[HSE06] rhombohedral InAlAu2O4 (space group R-3m): cell volume V (hexagonal axes) = 308.7 Å³, number of atoms in the cell = 24, volume per atom = 12.86 Å³
[r2SCAN] orthorhombic AlLiSiO4 (space group Pnma): conventional cell volume (28 atoms) = 252.6 Å³, volume per atom = 9.020 Å³
[r2SCAN+rVV10] triclinic C12H20N14Ni (space group P-1): unit cell volume = 391.0 Å³, number of formula units Z = 1
[PET-OMat-S (machine-learned potential)] TiSe (space group Pnma): cell volume (Z = 4) = 140.7 Å³, volume per atom = 17.58 Å³
[PBE] monoclinic GaB4P5 (space group Cm): unit cell volume (20 atoms) = 265.1 Å³
[rigid-ion Morse (force field)] cubic perovskite calcium stannate (space group Pm-3m): unit cell volume = 64.70 Å³, number of formula units Z = 1, volume per atom = 12.94 Å³
[r2SCAN] hexagonal LuCsS2 (space group P6_3/mmc): unit cell volume (Z = 2) = 222.0 Å³
[PBE] In4PAs2Sb (space group R3m): volume of the unit cell (hexagonal axes) = 731.2 Å³, number of atoms in the cell = 24, volume per atom = 30.47 Å³
[r2SCAN] cubic AlGaTi2 (space group Fm-3m): unit cell volume = 252.0 Å³, number of formula units Z = 4, volume per atom = 15.75 Å³
[r2SCAN+rVV10] plumboselite (Pb3O2(SeO3)) (space group Cmc21): unit cell volume (36 atoms) = 641.2 Å³
[MACE-MPA-0+D3(BJ) (machine-learned potential)] monoclinic Ca2Sr2BaO5 (space group C2/m): unit cell volume = 331.5 Å³, number of formula units Z = 2
[r2SCAN] foordite (tin niobate): unit-cell volume = 469.1 Å³, number of atoms in the cell = 36
[PBEsol] K4ZnP2 (space group R-3m): unit cell volume (hexagonal axes) = 701.0 Å³, number of formula units Z = 3, volume per atom = 33.38 Å³
[r2SCAN] orthorhombic Ga3Li (space group Cmmm): cell volume V (8 atoms) = 131.5 Å³
[r2SCAN] hexagonal SnGaCr4N2 (space group P-6m2): unit cell volume (8 atoms) = 102.0 Å³
[r2SCAN] orthorhombic PdTl2Se2 (space group Pbam): volume of the unit cell = 261.6 Å³, number of formula units Z = 2
[r2SCAN+rVV10] tetragonal HgSiSe3 (space group I-42d): cell volume (Z = 8) = 1060 Å³
[PBE] TiTaW2 (space group P4mm): unit-cell volume = 66.87 Å³, number of formula units Z = 1, volume per atom = 16.72 Å³
[r2SCAN] orthorhombic PbZr3O (space group Cmcm): volume of the conventional unit cell (20 atoms) = 373.2 Å³
[r2SCAN] triclinic Ga3InSbAs3 (space group P1): cell volume (16 atoms) = 409.9 Å³
[PBE] rhombohedral ordered Sn0.1Ge0.7Si0.2 (space group R3m): unit cell volume (hexagonal axes) = 727.8 Å³, number of atoms in the cell = 30
[r2SCAN] tetragonal IrSrSi2As (space group I4mm): unit cell volume = 189.6 Å³, number of formula units Z = 2
[PBEsol] orthorhombic GaIn4PAs4 (space group Imm2): unit cell volume (20 atoms) = 529.0 Å³
[r2SCAN] cubic ordered CdTe0.75Se0.25 (space group P-43m): unit cell volume = 268.8 Å³, number of atoms in the cell = 8
[r2SCAN] SrSiN2 (space group P21/c): unit-cell volume = 220.3 Å³, number of formula units Z = 4
[PBEsol] hexagonal Na2LiH6 (space group P-62m): volume of the unit cell (Z = 1) = 87.38 Å³
[PBEsol] tetragonal Li4IClBr2 (space group I-4): unit cell volume = 399.5 Å³, number of formula units Z = 2
[B3LYP] orthorhombic Bi2I4O13 (space group P2_12_12_1): volume of the conventional unit cell = 1304 Å³, number of atoms in the cell = 76, volume per atom = 17.16 Å³
[PET-OMat-S (machine-learned potential)] tetragonal GaPd2Y3 (space group P4/mmm): volume of the unit cell = 133.1 Å³, number of formula units Z = 1
[rMS-RPBEl] tetragonal AuTi2 (space group I4/mmm): unit cell volume = 102.2 Å³, number of formula units Z = 2
[LDA] CrB-type niobium monoboride: volume of the conventional unit cell = 88.24 Å³, number of formula units Z = 4
[PBEsol] ScHfAu2 (space group Fm-3m): unit cell volume = 302.8 Å³, number of atoms in the cell = 16